Computed values

r2SCAN with HSE06 band edges run on NaPO3NH3 (space group P6_3), carbon-for-nitrogen substitution, host decomposition products as atomic reservoirs finished: formation energy for E_F in the middle of the band gap = 1.46 eV
DFT (r2SCAN) run on RhMo3B3 (space group Cmcm) finished: ε_2 at 3 eV excluding the intraband (Drude) term = 18, ε_2 at 5 eV excluding the intraband (Drude) term = 12
DFT (r2SCAN) run on AgCo2La5 (space group I4/mcm) finished: bulk modulus B = 37 GPa
DFT (r2SCAN) run on In6Ca5 (space group Immm) finished: mean atomic volume = 28.7 Å3/atom
LAK run on AuGa2 (space group Fm-3m) finished: stiffness matrix element C33 = 74.4 GPa, stiffness matrix element C44 = 28.3 GPa, stiffness matrix element C66 = 28.3 GPa
r2SCAN+SOC run on InTe (space group R3m) (remark: The undoped crystal's own electrons and holes change the coefficient by 10 μV/K or more up to 10¹⁸ per cm³ at 900 K, and the second set's often at heavier doping and lower temperature too. Those values hang on the gap, and on giving electrons and holes the same relaxation time. r2SCAN usually makes a gap too narrow. HSE06 gives these bands a gap of 0.90 eV) finished: undoped thermopower S at 600 K with relaxation time inversely proportional to the DOS = 290 μV K⁻¹, undoped thermopower S at 900 K with relaxation time inversely proportional to the DOS = 182 μV K⁻¹
DFT (r2SCAN) run on SnZnCu2Se2S2 (001) (space group Fmm2) (remark: may be polar) finished: surface energy per unit area = 0.87 J/m2
PET-MAD-S 1.6 (machine-learned potential) run on ordered AlTa0.5Nb0.5O4 (space group Pnc2), pressurized to 12 GPa finished: mean atomic volume = 9.6 Å3/atom
EAM (force field) run on PtNi3Cu2 (space group P-3m1) finished: bulk modulus B = 184 GPa
DFT (r2SCAN) run on Mn2TiS4 (space group Imma) finished: Bader partial charge averaged over Mn sites = 1.27 e, Bader partial charge averaged over Ti sites = 1.87 e, Bader partial charge averaged over S sites = -1.11 e
PBEsol+D3(BJ) run on Be2AuGaSe4 (space group I-42m) finished: electron band mass = 0.14 m₀
DFT (r2SCAN) run on Ga4Ca3Ge4 (space group Immm) finished: electronic density of states at the Fermi level N(E_F) = 0.29 per eV per atom
r2SCAN+rVV10 run on Ga5As3Te3 (space group Cm) finished: enthalpy of formation = -0.39 eV/atom
hybrid DFT (HSE06) run on Hf3B4 (space group Immm) finished: DOS within ~0.2 eV of E_F = 0.210 states/eV per atom
DFT (r2SCAN) run on RbHSO4 (space group P2_1/c) finished: frequency of the highest phonon mode = 3021 cm⁻¹, highest Γ-point LO phonon wavenumber = 3021 cm⁻¹, ⟨ω_ph⟩ = 619 cm⁻¹, Debye temperature from the mean phonon frequency = 1187 K, width of the widest forbidden frequency range between phonon bands = 1550 cm⁻¹, zero-point energy = 115.1 meV atom⁻¹
r2SCAN+U run on Fr3Co2F7 (space group I4/mmm) finished: mean atomic volume = 18.2 Å3/atom
hybrid DFT (HSE06) run on BNSO5F2 (space group P1) finished: calculated VBM–CBM gap = 3.32 eV
DFT (r2SCAN) run on GeSi5 (space group P3m1), pressurized to 1 GPa finished: min. optical phonon freq. at Γ (imag. as negative) = 90.03 cm⁻¹, average lattice thermal conductivity at 300 K = 74.69 W/m-K, basal-plane (⊥ c) lattice thermal conductivity at T = 300 K = 84.20 W/m-K, lattice thermal conductivity in the c direction at 300 K = 55.69 W/m-K, average κ_L at 300 K (isotopically pure) = 84.73 W/m-K
r2SCAN with HSE06 band edges run on RbSbBrF3 (space group P-1), interstitial Br finished: (1+/0) level relative to the valence band maximum = 1.43 eV, (1+/0) level's depth below the conduction band minimum = 3.35 eV, (0/1-) level relative to the valence band maximum = 1.63 eV, (0/1-) level's depth below the conduction band minimum = 3.14 eV
PET-MAD-S 1.6 (machine-learned potential) run on NiAs-type NbS, +1.5% axial strain in the [1-100] direction finished: strain energy per atom = 1.720 meV atom⁻¹, uniaxial normal stress (compression negative) = 2.371 GPa
DFT (r2SCAN) run on Eu2SiS4 (space group P2_1/m) finished: largest local moment = 6.88 Bohr magnetons, volume magnetization μ_0M = 0.98 T, energy of the lowest non-ferromagnetic order relative to the ferromagnetic state = 2 meV per magnetic atom
r2SCAN with HSE06 band edges run on ordered In0.25Al0.75N (space group Cm), manganese-for-indium substitution, host decomposition products as atomic reservoirs finished: formation energy at the VBM for charge state +2 = -2.06 eV, formation energy at the VBM for charge state -1 = 2.80 eV
PBEsol+DMFT at 600 K with a fixed double counting run on Pd2FeSe2 (space group Ibam), double counting: fixed, bands: pbesol, kelvin: 600 finished: magnetic-ion contribution to the states at the poorer edge of the DMFT gap (0 if there is no gap or a wide band sets it) = 0.00 %
r2SCAN shifted to the HSE06 gap run on SrCuSe2O6 (space group C2/c) finished: direct-transition absorption onset at α = 1 × 10⁴ cm⁻¹ = 4.05 eV, calculated optical absorption onset relative to E_g = 0.02 eV, direct-transition absorption onset at α = 10 × 10⁴ cm⁻¹ = 4.05 eV, direct optical absorption coefficient α at λ = 589 nm = 0.00 per μm, ideal PCE at 0.5 μm absorber thickness (direct transitions only) = 0.0 %
hybrid DFT (HSE06) run on RhIrBaO6 (space group P312), ε = +1% along [0001], all other strain components zero (remark: doubtful) finished: calculated smallest valence-to-conduction band gap at the same k-point = 0.729 eV
r2SCAN+rVV10 shifted to the HSE06 gap run on PuSbCl6 (space group R-3) finished: direct-transition absorption onset at α = 1 × 10⁴ cm⁻¹ = 3.47 eV, calculated optical absorption onset relative to E_g = 0.53 eV, direct-transition absorption onset at α = 10 × 10⁴ cm⁻¹ = 4.72 eV, direct optical absorption coefficient α at λ = 589 nm = 0.00 per μm, ideal PCE at 0.5 μm absorber thickness (direct transitions only) = 1.2 %
r2SCAN+rVV10 run on orthorhombic aluminum tetraoxycarbide (110) on top of rhombohedral alumina(01-12) finished: interfacial work of separation = 1.65 J/m2, shortest nearest-neighbor distance across the interface = 1.81 Å, interface dipole (ID) = 0.635 eV
DFT-PBEsol run on TlSb2O4Br (space group P4/mmm) finished: harmonic average of the effective mass of holes over crystal directions = 0.724 m₀, Hill shear modulus = 36.54 GPa, E_VRH = 94.75 GPa, stiffness matrix element C11 = 163.4 GPa, stiffness matrix element C12 = 110.2 GPa
DFT (r2SCAN) run on FeScSi (space group I4/mmm) finished: mean atomic volume = 15.8 Å3/atom
r2SCAN+SOC run on BaAuZn2 (space group R3m), on the lattice of BaCuZn2 finished: DOS within ~0.2 eV of E_F = 0.500 states/eV per atom, average v_F = 5.924 10⁵ m/s
r2SCAN+rVV10 with HSE06 band edges run on Ge4TeSe3 (space group R3m), Ga on Ge's site, site 9b at 0.16 0.84 0.33, in the growth that favours it most (remark: further charges may be stable) finished: formation energy at the VBM for charge state +1 = 0.81 eV, formation energy at the VBM for charge state 0 = 0.85 eV, formation energy at the VBM for charge state -1 = 0.85 eV
TPSS run on IrTaSi (space group F-43m), ε_biax = -2.25% in the (001) plane, all other strains zero finished: strain energy per atom = 28.22 meV atom⁻¹, average in-plane stress (tensile positive) = -12.17 GPa